Simulation summary

Compound & Space group & Method & Remark & Result \\
\hline
Zr2CrFe3 & R-3m & r2SCAN+rVV10 & not the ground state & total magnetic moment per atom 1.03 Bohr magnetons per atom \\
rhombohedral HgMoS2O8 & R-3 & r2SCAN+U & - & volume per atom 13.6 Å^3/atom \\